DFT results

| crystal | space group | functional | remark | result |
|---|---|---|---|---|
| Ag5AuF4 | Cm | r2SCAN | signs depend on the cell's orientation | e31 -0.08 C/m2; e32 -0.01 C/m2; e33 0.03 C/m2; e35 -0.08 C/m2 |
| Ag2MgGeS4 | I-4 | r2SCAN | signs depend on the cell's orientation | e14 0.37 C/m2; e15 -0.07 C/m2; e31 -0.05 C/m2; e36 0.18 C/m2 |
| beta-AgVO3 | Cm | r2SCAN | signs depend on the cell's orientation | e31 0.00 C/m2; e32 0.02 C/m2; e33 -0.06 C/m2; e35 0.01 C/m2 |
| LaYZn2As2O2 | P4mm | r2SCAN | signs depend on the cell's orientation | e15 -0.99 C/m2; e31 -0.36 C/m2; e33 0.01 C/m2 |
| Zn3Al2Se6 | R3 | r2SCAN | signs depend on the cell's orientation | e11 0.05 C/m2; e14 0.02 C/m2; e15 -0.07 C/m2; e22 0.00 C/m2; e31 -0.09 C/m2; e33 0.02 C/m2 |
| C3H3MnNaO6 | P2_13 | r²SCAN+U+rVV10 and HSE06 | signs depend on the cell's orientation | e14 0.09 C/m2 |
| Cd2Zn2Te3Se | C2 | r²SCAN+rVV10 and r²SCAN | signs depend on the cell's orientation | e34 0.04 C/m2; e36 0.04 C/m2 |
| Sr2MgAsP | Cmc2_1 | r²SCAN+rVV10 and r²SCAN | signs depend on the cell's orientation | e15 0.01 C/m2; e24 -0.35 C/m2; e31 0.14 C/m2; e32 -0.37 C/m2; e33 0.31 C/m2 |
| AlGeP | P3m1 | r2SCAN | signs depend on the cell's orientation | e15 -0.05 C/m2; e22 -0.03 C/m2; e31 -0.01 C/m2; e33 0.10 C/m2 |
| GeS2 (germanium(IV) sulfide) | I-42d | r2SCAN | signs depend on the cell's orientation | e14 0.00 C/m2; e36 0.15 C/m2 |
| BaSi4O9 | P-6c2 | r2SCAN | signs depend on the cell's orientation | e22 0.00 C/m2 |
| Ga4SnSe7 | Pc | r²SCAN+rVV10 and r²SCAN | signs depend on the cell's orientation | e31 -0.04 C/m2; e32 0.19 C/m2; e33 -0.07 C/m2; e35 -0.10 C/m2 |